Simulation summary

Compound, Space group, Functional, B0 [GPa]
BaHgGa, "P6₃/mmc, No. 194", r²SCAN+rVV10, 37